[SCAN] cubic Br3CsSn: cell volume (5 atoms) = 198.0 Å³
[HSE06] Ta2Pb2CGe3 [Pmm2]: cell volume = 197.0 Å³, number of formula units Z = 1
[GGA-PBE] PtFeNi2 [R3m]: cell volume (hexagonal axes) = 151.7 Å³, number of formula units Z = 3
[vdW-DF2] I2K [C2/m, monoclinic]: cell volume (Z = 4) = 607.1 Å³, volume per atom = 50.59 Å³
[r²SCAN+rVV10] Mo2Ni9Ti [Fmmm, orthorhombic]: cell volume (48 atoms) = 547.8 Å³, volume per atom = 11.41 Å³
[r²SCAN+rVV10] MgO2Zn [Pnma, orthorhombic]: cell volume = 152.0 Å³, number of formula units Z = 4
[SevenNet-0 (machine-learned potential)] Cu2Ni [I4/mmm, tetragonal]: cell volume (6 atoms) = 68.57 Å³
[GGA-PBEsol] Hg2Mg2SSeTe2 [Amm2, orthorhombic]: cell volume (16 atoms) = 472.0 Å³
[PET-MAD-S 1.6 (machine-learned potential)] zinc-blende PoZn: cell volume = 253.2 Å³, number of formula units Z = 4
[GGA-PBEsol] Si6Ta2W [C222, orthorhombic]: cell volume = 251.2 Å³, number of atoms in the cell = 18
[r²SCAN] SrW3 [P2_1/m, monoclinic]: cell volume = 340.8 Å³, number of atoms in the cell = 16
[rigid-ion Morse (force field)] O6SnSr2Ti [P4/mmm, tetragonal]: cell volume = 127.5 Å³, number of atoms in the cell = 10